DFT results

monoclinic Si$_5$GeN$_8$ [Pm] by PET-OMat-S+D3(BJ) (machine-learned potential) => unit-cell volume 150.6 Å³, number of formula units Z 1, volume per atom 10.76 Å³
tetragonal magnesia [P4$_2$/mnm] by MACE-MPA-0 (machine-learned potential) => volume of the conventional unit cell (Z = 4) 101.6 Å³